Simulation summary

According to r2SCAN+rVV10, GaBi2 (space group P6/mmm) has a main component Vzz of the EFG tensor at Ga of -1.54 ×10²¹ V/m², an EFG asymmetry (Ga) of 0.00, a Ga quadrupolar coupling constant CQ (absolute value) of 6.37 MHz, a Ga NQR frequency ν_NQR (highest line) of 3.19 MHz, a main component Vzz of the EFG tensor at Bi of -8.49 ×10²¹ V/m² and an EFG asymmetry (Bi) of 0.00.

According to PBEsol+DMFT at 600 K, MnCu₅ (space group C2/m) (double counting: following, bands: pbesol, kelvin: 600) has a relative DMFT spectral weight of the magnetic ions at the poorer gap edge (taken as 0 for no gap or a gap set by a wide band) of 0.00 %.

At the DFT (r2SCAN) level, zircon-type ThGeO₄ (temp. 600 K) shows a phonon frequency below which 50% of the heat is carried for a grain size of 100 nm of 66 1/cm and a phonon frequency below which 90% of the heat is carried for a grain size of 100 nm of 279 1/cm.

According to DD-r2SCANH with spin-orbit coupling, Ca₅Cu₂Ga₂As₄S₂ (space group R3̄m) has a calculated band gap of 0.59 eV.

At the DFT (r2SCAN) level, AgPdO₂ (space group Pmmm) shows an optical dielectric constant (real part, 633 nm) of 1.3 and an optical dielectric constant (imaginary part, 633 nm) of 5.5.

According to r2SCAN shifted to the HSE06 gap, BiTiSbO6 (space group P312) has a refractive index extrapolated to infinite wavelength of 2.23, an electronic dielectric constant of 4.95, a RI at 589 nm of 2.31, a zero-frequency electronic birefringence Δn(0) of 0.037, an optical birefringence at 589 nm of 0.030 and an Abbe value of 19.

At the HSE06 + SOC level, InAs/Ga₀.₂₅Al₀.₇₅Sb grown on In₀.₈₇₅Al₀.₁₂₅As(001) shows a conduction band offset of Ga0.25Al0.75Sb with respect to InAs of 1.27 eV, a valence band offset of InAs with respect to Ga0.25Al0.75Sb of -0.353 eV, a calculated bandgap of InAs of 0.308 eV and a calculated bandgap of Ga0.25Al0.75Sb of 1.23 eV.

At the DFT (r2SCAN) level, MgZrIrPt (space group I4̄m2) shows a ρλ product along the least favorable axis of 71.3 ×10⁻¹⁶ Ω m².

At the DFT (r2SCAN) level, RaReH9 (space group P63/mmc) shows a splitting of the top two valence bands of 0.00 eV.

According to a dielectric-dependent hybrid + SOC, β-Ga₂O₃/β-AlGaO₃ grown on β-Al₀.₅Ga₁.₅O₃(2̄01) has a conduction band offset of β-AlGaO₃ with respect to β-Ga₂O₃ of 0.866 eV, a calculated bandgap of β-Ga₂O₃ of 5.16 eV and a calculated bandgap of β-AlGaO₃ of 6.23 eV.

At the r2SCAN+rVV10 level, Er5C2Br9 (space group P21/c) shows an E_f of -1.83 eV per atom.

According to r2SCAN+rVV10, Ti₃Sb₄ (space group I4̄3d) has a ρ of 7.06 g/cm³, an atomization energy per atom of 3.96 eV per atom and a density of states at the Fermi level of 0.433 per eV per atom.

At the DFT (r2SCAN) level, Cs₂EuP₄O₁₂ (space group I4̄) shows a nearest-neighbour P–O distance of 1.48 angstrom, a nearest-neighbour Eu–O distance of 2.61 angstrom and a nearest-neighbour Cs–O distance of 3.00 angstrom.

At the DFT (r2SCAN) level, Y₂Pt₆P (space group R3̄m) shows a PDOS(EF) of yttrium 4d orbitals per eV per atom of Y of 0.28, a PDOS(EF) of platinum 5d orbitals per eV per atom of Pt of 0.16 and a PDOS(EF) of phosphorus 3p orbitals per eV per atom of P of 0.20.

According to DFT (r2SCAN), Sr₂Pd₆BAs (space group R3̄m) has an absorption cross section per unit volume of a small sphere in water from 400 to 700 nm of 23 μm²/μm³ and an absorption cross section per unit volume of a small sphere in water from 700 to 1350 nm of 9.2 μm²/μm³.

At the r2SCAN+rVV10 level, o'-P₂O₅ (temp. 600 K) shows a κL along a of 2.1 W/(m·K), a κ_lat (b axis) of 7.1 W/(m·K) and a κph ∥ c of 2.9 W/(m·K).

At the r2SCAN+D4 level, Ta₉S (space group P4/nmm) shows an exfoliation energy per unit area of 31.9 meV/Å^2 and an exfoliation energy without dispersion correction of 12.7 meV/Å^2.

According to DFT (PBEsol), Ga₂In₂BN₅ (space group Imm2) has a calculated band gap of 0.68 eV.

At the r2SCAN+rVV10 level, La₂SiO₅(1̄01) (X1 oxyorthosilicate structure) with a W(110) overlayer shows an interfacial spacing d of 1.82 angstrom.

At the DFT (r2SCAN) level, ScCuZn (space group P-62m) shows a reflection dip wavelength λ_dip of 660 nm and a dip reflectivity R_dip of 50 %.

At the DFT (r2SCAN) level, Fe₃Pt₃Cu₂ (space group Immm) shows a ρ of 13.7 g/cm³.

At the r2SCAN+rVV10 level, AuGaI₂Br₂ (space group P1) shows a CB effective mass mn* within the layers of 0.69 m0, an electron DOS mass mde of 0.70 m0, a conduction band effective density of states Nc at 300 K of 1.5e+19 cm⁻³, an energy offset of the second conduction band from the first of 0.87 eV, a mh* of 1.6 m0 and a hole mass mh along the layers of 1.5 m0.

According to r2SCAN+U shifted to the HSE06 gap, Ni₃(PO₄)₂ (space group P1̄) has a refractive index extrapolated to infinite wavelength of 1.76, an electronic dielectric constant of 3.11, a RI at 589 nm of 1.79, a zero-frequency electronic birefringence Δn(0) of 0.043, an optical birefringence at 589 nm of 0.046 and an Abbe value of 43.

At the r2SCAN+U level, Mn₂O(PO₄) (space group C2/c) shows an electron DOS mass mde of 6.3 m0, a conduction band effective density of states Nc at 300 K of 4e+20 cm⁻³, an energy offset of the next same-spin conduction band of 0.52 eV, a mh* of 3.6 m0, a density-of-states mass md* for holes of 3.2 m0 and an effective density of states in the valence band at 300 K of 1.4e+20 cm⁻³.